Simulation summary

compound & symmetry & functional & result \\
\hline
RbLa(NH2)4 & C2/c & r2SCAN meta-GGA & m$_{e}$*[010] 0.49 mₑ; electron effective mass along a direction 16° from [100] 0.51 mₑ; m$_{e}$* (16° from c*) 0.54 mₑ \\
Ca$_{2}$NiCu$_{3}$ & P6$_{3}$/mmc & r2SCAN meta-GGA & unscreened intraband plasma energy 4.17 eV; unscreened plasma energy (minimum over polarisation directions) 3.95 eV; position of the lowest plasmon resonance 8.22 eV; plasmonic figure of merit −ε′/ε″ at 633 nm 0.65; solar absorptance of an opaque sample 34 %; daylight transmittance of a 10 nm film 36 % \\
Ca$_{2}$SiS$_{4}$ & P2$_{1}$ & r2SCAN+SOC & hole-band spin splitting 0.00 meV; spin splitting of the conduction band 0.00 meV \\
La4InSbN & Cmcm & r2SCAN+rVV10 & N(E$_{F}$) with SOC 0.68 per eV per atom \\
Cu$_{8}$Zn$_{2}$Al & Immm & r2SCAN meta-GGA & CIE 1976 lightness 89; a* coordinate in CIELAB color space 2; CIELAB b* 20; C* (CIELAB color) 20 \\
HgTaO$_{3}$ & I4$_{1}$22 & r2SCAN meta-GGA & shear modulus 72 GPa; Young's modulus (Y) 183 GPa \\
cubic perovskite CsYbF3 & Pm-3m & r2SCAN meta-GGA & average volume per atom 19 Å³/atom \\
NbV$_{6}$Mo$_{5}$ & Cmmm & r2SCAN meta-GGA & reflectivity (450 nm) 57 %; reflectivity (550 nm) 61 %; reflectivity (633 nm) 60 %; reflectivity (650 nm) 60 % \\